r²SCAN run on Ba4O3F (space group Pm-3m) finished: unscreened Drude plasma frequency ħω_p = 3.45 eV, lowest plasmon frequency = 1.94 eV, width of the transparency window above the plasmon = 2.34 eV, percentage of solar radiation absorbed by an opaque slab = 54 %, T_lum (film thickness 10 nm) = 98 %, interband ε2 averaged over 800–2500 nm = 1.6
r²SCAN run on Mo2Ga2C (space group P63/mmc) finished: unscreened Drude plasma frequency ħω_p = 3.55 eV, lowest bare plasma energy over all polarisations = 1.38 eV, lowest plasmon frequency = 19.10 eV, percentage of solar radiation absorbed by an opaque slab = 46 %, T_lum (film thickness 10 nm) = 17 %, hyperbolic spectral bandwidth Δ(ħω) = 0.26 eV
r²SCAN run on La-Ru-Ir compound La4RuIr (space group C2/c) finished: unscreened Drude plasma frequency ħω_p = 3.01 eV, lowest bare plasma energy over all polarisations = 1.89 eV, lowest plasmon frequency = 11.23 eV, percentage of solar radiation absorbed by an opaque slab = 45 %, T_lum (film thickness 10 nm) = 30 %, hyperbolic spectral bandwidth Δ(ħω) = 0.00 eV
r²SCAN run on Ru-Ir compound Ru3Ir (space group P63/mmc) finished: unscreened Drude plasma frequency ħω_p = 8.28 eV, lowest bare plasma energy over all polarisations = 8.02 eV, lowest plasmon frequency = 10.77 eV, percentage of solar radiation absorbed by an opaque slab = 28 %, T_lum (film thickness 10 nm) = 6 %, hyperbolic spectral bandwidth Δ(ħω) = 0.00 eV
r²SCAN run on Ca-Ag-Al compound CaAg4Al2 (space group I4/mmm) finished: unscreened Drude plasma frequency ħω_p = 5.68 eV, lowest bare plasma energy over all polarisations = 5.04 eV, lowest plasmon frequency = 10.65 eV, plasmonic figure of merit −ε′/ε″ at 633 nm = 0.57, percentage of solar radiation absorbed by an opaque slab = 31 %, T_lum (film thickness 10 nm) = 26 %
r²SCAN run on La5Pd5Cu2 (space group C2/m) finished: unscreened Drude plasma frequency ħω_p = 2.84 eV, lowest bare plasma energy over all polarisations = 2.24 eV, lowest plasmon frequency = 10.52 eV, plasmonic figure of merit −ε′/ε″ at 633 nm = 0.18, percentage of solar radiation absorbed by an opaque slab = 44 %, T_lum (film thickness 10 nm) = 35 %
r²SCAN run on copper tin phosphide (CuSnP2) (space group I-42d) finished: unscreened Drude plasma frequency ħω_p = 4.40 eV, lowest bare plasma energy over all polarisations = 4.29 eV, lowest plasmon frequency = 1.79 eV, width of the transparency window above the plasmon = 0.00 eV, percentage of solar radiation absorbed by an opaque slab = 53 %, T_lum (film thickness 10 nm) = 61 %
r²SCAN run on Ru-Rh-Zn compound RuRh2Zn (space group P4/mmm) finished: unscreened Drude plasma frequency ħω_p = 5.90 eV, lowest bare plasma energy over all polarisations = 4.69 eV, plasmonic figure of merit −ε′/ε″ at 633 nm = 0.35, percentage of solar radiation absorbed by an opaque slab = 26 %, T_lum (film thickness 10 nm) = 10 %, hyperbolic spectral bandwidth Δ(ħω) = 0.00 eV
r²SCAN run on Mg-Pt-Ga compound Mg2Pt2Ga3 (space group C2/m) finished: unscreened Drude plasma frequency ħω_p = 5.63 eV, lowest bare plasma energy over all polarisations = 3.97 eV, lowest plasmon frequency = 16.25 eV, plasmonic figure of merit −ε′/ε″ at 633 nm = 0.19, percentage of solar radiation absorbed by an opaque slab = 38 %, T_lum (film thickness 10 nm) = 25 %
r²SCAN run on titanium zinc germanide (Ti4ZnGe7) (space group I-4m2) finished: unscreened Drude plasma frequency ħω_p = 2.68 eV, lowest bare plasma energy over all polarisations = 1.52 eV, lowest plasmon frequency = 17.95 eV, percentage of solar radiation absorbed by an opaque slab = 44 %, T_lum (film thickness 10 nm) = 16 %, hyperbolic spectral bandwidth Δ(ħω) = 0.00 eV
r²SCAN+rVV10 run on Y4SnAsTe2 (space group P2/m) finished: unscreened Drude plasma frequency ħω_p = 3.45 eV, lowest bare plasma energy over all polarisations = 3.26 eV, lowest plasmon frequency = 15.57 eV, percentage of solar radiation absorbed by an opaque slab = 63 %, T_lum (film thickness 10 nm) = 44 %, hyperbolic spectral bandwidth Δ(ħω) = 0.00 eV
r²SCAN run on hafnium gold carbide (Hf2AuC) (space group Cmcm) finished: unscreened Drude plasma frequency ħω_p = 3.54 eV, lowest bare plasma energy over all polarisations = 2.87 eV, lowest plasmon frequency = 15.89 eV, percentage of solar radiation absorbed by an opaque slab = 48 %, T_lum (film thickness 10 nm) = 28 %, hyperbolic spectral bandwidth Δ(ħω) = 0.00 eV
r²SCAN run on L12 LaPd3 finished: unscreened Drude plasma frequency ħω_p = 4.61 eV, lowest plasmon frequency = 1.08 eV, interband absorption onset energy = 1.67 eV, width of the transparency window above the plasmon = 0.59 eV, percentage of solar radiation absorbed by an opaque slab = 53 %, T_lum (film thickness 10 nm) = 17 %
r²SCAN run on copper palladium selenide (CuPdSe3) (space group P21/m) finished: unscreened Drude plasma frequency ħω_p = 2.61 eV, lowest bare plasma energy over all polarisations = 1.45 eV, lowest plasmon frequency = 18.53 eV, plasmonic figure of merit −ε′/ε″ at 633 nm = 0.35, percentage of solar radiation absorbed by an opaque slab = 40 %, T_lum (film thickness 10 nm) = 28 %
r²SCAN run on Pd8Ge2P (space group C2/m) finished: unscreened Drude plasma frequency ħω_p = 4.44 eV, lowest bare plasma energy over all polarisations = 3.45 eV, plasmonic figure of merit −ε′/ε″ at 633 nm = 0.04, percentage of solar radiation absorbed by an opaque slab = 43 %, T_lum (film thickness 10 nm) = 24 %, hyperbolic spectral bandwidth Δ(ħω) = 0.00 eV
r²SCAN run on CoAl5 (space group I4/mcm) finished: unscreened Drude plasma frequency ħω_p = 2.68 eV, lowest bare plasma energy over all polarisations = 2.34 eV, lowest plasmon frequency = 17.08 eV, percentage of solar radiation absorbed by an opaque slab = 41 %, T_lum (film thickness 10 nm) = 13 %, hyperbolic spectral bandwidth Δ(ħω) = 0.00 eV
r²SCAN run on vanadium cobalt silicide (V2Co3Si) (space group P63/mmc) finished: unscreened Drude plasma frequency ħω_p = 2.22 eV, lowest bare plasma energy over all polarisations = 1.68 eV, lowest plasmon frequency = 20.12 eV, percentage of solar radiation absorbed by an opaque slab = 39 %, T_lum (film thickness 10 nm) = 15 %, hyperbolic spectral bandwidth Δ(ħω) = 0.00 eV
r²SCAN run on yttrium scandium phosphide (Y2ScP3) (space group I4/mmm) finished: unscreened Drude plasma frequency ħω_p = 1.98 eV, lowest plasmon frequency = 16.68 eV, percentage of solar radiation absorbed by an opaque slab = 62 %, T_lum (film thickness 10 nm) = 37 %, hyperbolic spectral bandwidth Δ(ħω) = 0.00 eV, interband ε2 averaged over 800–2500 nm = 7.0
r²SCAN run on W-Fe-Ir compound WFe4Ir (space group F-43m) finished: unscreened Drude plasma frequency ħω_p = 3.38 eV, lowest plasmon frequency = 18.23 eV, percentage of solar radiation absorbed by an opaque slab = 37 %, T_lum (film thickness 10 nm) = 12 %, interband ε2 averaged over 800–2500 nm = 57
r²SCAN+rVV10 run on cesium molybdenum arsenide (Cs2Mo3As3) (space group P-6m2) finished: unscreened Drude plasma frequency ħω_p = 1.49 eV, lowest bare plasma energy over all polarisations = 0.56 eV, lowest plasmon frequency = 9.09 eV, percentage of solar radiation absorbed by an opaque slab = 63 %, T_lum (film thickness 10 nm) = 27 %, hyperbolic spectral bandwidth Δ(ħω) = 0.00 eV
r²SCAN run on Y2Pd3ZnSi4 (space group P-4m2) finished: unscreened Drude plasma frequency ħω_p = 5.01 eV, lowest bare plasma energy over all polarisations = 3.57 eV, lowest plasmon frequency = 16.74 eV, percentage of solar radiation absorbed by an opaque slab = 43 %, T_lum (film thickness 10 nm) = 32 %, hyperbolic spectral bandwidth Δ(ħω) = 0.00 eV
r²SCAN+rVV10 run on Sc6Bi5Sb (space group C2/m) finished: unscreened Drude plasma frequency ħω_p = 2.59 eV, lowest plasmon frequency = 15.39 eV, percentage of solar radiation absorbed by an opaque slab = 54 %, T_lum (film thickness 10 nm) = 26 %, hyperbolic spectral bandwidth Δ(ħω) = 0.00 eV, interband ε2 averaged over 800–2500 nm = 13
r²SCAN run on Co-Ni-Ir-Ga compound CoNiIrGa (space group F-43m) finished: unscreened Drude plasma frequency ħω_p = 5.12 eV, lowest plasmon frequency = 19.49 eV, plasmonic figure of merit −ε′/ε″ at 633 nm = 0.52, percentage of solar radiation absorbed by an opaque slab = 40 %, T_lum (film thickness 10 nm) = 31 %, interband ε2 averaged over 800–2500 nm = 29
r²SCAN run on calcium platinum zinc germanide (Ca2Pt4ZnGe3) (space group P-4m2) finished: unscreened Drude plasma frequency ħω_p = 4.53 eV, lowest bare plasma energy over all polarisations = 3.32 eV, lowest plasmon frequency = 14.28 eV, plasmonic figure of merit −ε′/ε″ at 633 nm = 0.78, percentage of solar radiation absorbed by an opaque slab = 37 %, T_lum (film thickness 10 nm) = 37 %